G₀W₀@HSE06 predicts that Cs2Ba2OTe2 in I4/mmm has a lowest direct HSE06+G0W0 bandgap of 4.49 eV and an E$_{g}$^dir − E$_{g}$ (HSE06+G0W0) of 0.00 eV.